First-principles data

According to r2SCAN meta-GGA, a Sn4Pd2Sr3(0 0 1) slab (C2/m) (Sr-terminated, with Sn beneath) has an azimuthally averaged tensile surface stress of 1.9 N/m.